Computed values

HSE06 hybrid DFT gives monoclinic Ge2Te3 (Cc) a theoretical smallest valence-to-conduction band separation at the same k-point of 0.82 eV.

r2SCAN meta-GGA predicts that tetragonal RbLaMo2O8 (P4/nnc) (T/K = 600) has a lattice heat conductivity of 1.1 W/m-K, a κ_lat without phonon-isotope scattering of 1.1 W/m-K, a κ_lat (grain size 100 nm) of 1.1 W/m-K, a phonon thermal diffusivity D_ph of 0.49 mm²/s, a C_V of 2.31 MJ/(m³ K) and an anharmonic phonon linewidth as a percentage of phonon frequency (weighted by heat capacity) of 6.1.

r2SCAN meta-GGA gives the dilute limit of Mn doping in tetragonal CoGa3 (P42/mnm) (remark: it replaces Co) a dissolution enthalpy under solute-saturated conditions of 0.26 eV, a solute-induced volume change of 4.5 Å³ per solute atom and an impurity magnetic moment of 1.3 μB.

r2SCAN meta-GGA predicts that tetragonal NdMnPO (P4/nmm) has a heat of formation of -2.2 eV/atom.

r2SCAN meta-GGA gives tetragonal Sr2ScNi3As4 (P-4m2) an average partial charge on strontium by Bader partitioning of 1.39 e, an average partial charge on scandium by Bader partitioning of 1.54 e, an average partial charge on nickel by Bader partitioning of -0.17 e and an average partial charge on arsenic by Bader partitioning of -0.95 e.

r2SCAN meta-GGA gives the (100) surface of anatase-type ZrO2 (I41/amd) an E_surf of 1.1 J/m2. In the lab, ZrO2 (monoclinic, P21/c) shows a mean surface energy of 3.4 J/m² (surface enthalpy, anhydrous surface, averaged over facets, calorimetry on nanoparticles).

r2SCAN meta-GGA gives orthorhombic HfNiCu (Cmcm) an ε_1 at 633 nm of -1.5 and an imaginary dielectric function ε_2(633 nm) of 16.

r2SCAN meta-GGA predicts that orthorhombic CsTlCaF6 (Imma) has a closest Tl–F contact distance of 2.14 angstrom, a closest Ca–F contact distance of 2.19 angstrom and a closest Cs–F contact distance of 2.95 angstrom.

r2SCAN+U gives NaCuRhCl6 (C2/c) an unsigned quadrupole coupling constant (QCC) of Cu of 114 MHz, a highest ν_NQR(Cu) of 56.8 MHz, an EFG tensor eigenvalue V_zz for Rh of -2.05 ×10²¹ V/m² and a rhodium electric field gradient (EFG) asymmetry parameter of 0.06.

r2SCAN meta-GGA gives Zr2GaSi (P21/m) a ħω_p (intraband, unscreened) of 3.69 eV, an unscreened plasma energy (minimum over polarisation directions) of 2.68 eV, a lowest plasmon frequency of 16.85 eV, a solar absorptance at zero transmittance of 49 %, a T_vis of a 10 nm film of 26 % and a bandwidth of hyperbolic dispersion of 0.00 eV.

r2SCAN, against HSE06's band edges predicts that silver at the indium position (Ag_{In}) in calcite-type indium borate has a donor level below the CBM of 3.73 eV, an acceptor energy level E_A measured from the top of the valence band of 2.28 eV and an energy separation between the deepest defect level and the nearest band edge of 2.28 eV.

r2SCAN+rVV10 predicts that cubic K6SrCl8 (Fm-3m) has an EFG tensor eigenvalue V_zz for K of 0.49 ×10²¹ V/m², a potassium electric field gradient (EFG) asymmetry parameter of 0.66, an unsigned quadrupole coupling constant (QCC) of K of 0.717 MHz, a highest ν_NQR(K) of 0.384 MHz and an EFG tensor eigenvalue V_zz for Sr of 0.00 ×10²¹ V/m².

r2SCAN meta-GGA predicts that hexagonal Yb4Mg3H14 (P-62m) has a hull distance of 14 meV per atom, an atomization energy per atom of 2.70 eV/atom, a crystal density of 5.95 g/cc and a formation enthalpy with spin-orbit coupling of -0.508 eV/atom.

r2SCAN meta-GGA gives Ta6NbMo2 (C2/m) an electron occupation of the 5d subshell per tantalum atom of 4.0, an occupied Ta 5d band center relative to the Fermi level of -1.92 eV, an electron occupation of the 4d subshell per niobium atom of 4.2, an occupied Nb 4d band center relative to the Fermi level of -1.92 eV, an electron occupation of the 4d subshell per molybdenum atom of 5.4 and an occupied Mo 4d band center relative to the Fermi level of -2.00 eV.

r2SCAN meta-GGA gives tetragonal ScPdSn2 (I4/mmm) an EFG tensor eigenvalue V_zz for Sc of 0.05 ×10²¹ V/m², a scandium electric field gradient (EFG) asymmetry parameter of 0.00, an unsigned quadrupole coupling constant (QCC) of Sc of 0.275 MHz, a highest ν_NQR(Sc) of 0.059 MHz, an EFG tensor eigenvalue V_zz for Pd of 1.90 ×10²¹ V/m² and a palladium electric field gradient (EFG) asymmetry parameter of 0.00.

HSE06 hybrid DFT predicts that the sulfur vacancy (V_{S}) in orthorhombic Y3GaS6 (Cmc21) (Wyckoff 8b, (x, y, z) = (0.16, 0.03, 0.29)) (remark: further charges may be stable) has a (2+/+) level relative to the valence band maximum of 2.50 eV, a (2+/+) level's depth below the conduction band minimum of 0.59 eV, a (+/0) level relative to the valence band maximum of 2.84 eV and a (+/0) level's depth below the conduction band minimum of 0.25 eV.

r2SCAN meta-GGA predicts that CsTi3O(PO4)(P2O7)2 (Cm) (remark: signs depend on the cell's orientation) has an electronic contribution to the electro-optic coefficient r11 of -1.71 pm/V, an electronic contribution to the electro-optic coefficient r21 of 1.13 pm/V, an electronic contribution to the electro-optic coefficient r42 of -0.34 pm/V, an electronic contribution to the electro-optic coefficient r62 of 1.15 pm/V, an electronic contribution to the electro-optic coefficient r23 of -0.33 pm/V and an electronic contribution to the electro-optic coefficient r51 of -0.36 pm/V.

r2SCAN meta-GGA gives beta-potassium carbonate (C2/c) a hole eff. mass (a direction) of 4.0 mₑ and a hole mass along the b-axis of 4.7 mₑ.

r2SCAN meta-GGA gives rhombohedral Pd4Ga3Al (R3) a plasma energy ħω_p of 4.41 eV, an rms electron group velocity at E_F of 6.55 ×10⁵ m/s, a product of resistivity and mean free path of 17.3 ×10⁻¹⁶ Ω m², a smallest principal plasma frequency of 4.29 eV, a maximum plasma energy ħω_p of 4.46 eV and a ρ × λ (best axis) of 16.9 ×10⁻¹⁶ Ω m².

r2SCAN+U predicts that tetragonal VMo2O6 (P42/mnm) has a density of states at the Fermi level of 0.20 per eV per atom.

r2SCAN+rVV10 gives tetragonal FrAuSe2 (P4/mbm) a hull distance of 0.0 meV per atom, a crystal density of 7.30 g/cc and a formation enthalpy with spin-orbit coupling of -0.678 eV/atom.

r2SCAN meta-GGA predicts that trigonal KBaIr (P-3m1) has a crystal density of 4.31 g/cc, a formation energy ΔE_cp relative to the most competing phases of 15 meV per atom, an atomization energy per atom of 3.54 eV/atom and a density of states at the Fermi level of 0.67 per eV per atom.

r2SCAN meta-GGA predicts that orthorhombic Ni3Pd3Sn2 (Pmmm) has an average partial charge on nickel by Bader partitioning of -0.04 e, an average partial charge on palladium by Bader partitioning of -0.45 e and an average partial charge on tin by Bader partitioning of 0.73 e.

r2SCAN meta-GGA predicts that the (11-1) surface of Cd2Ge2AsP3 (C2) (ending in P over CdGe, from the bulk band edges) has a surface ionization potential of 5.2 eV.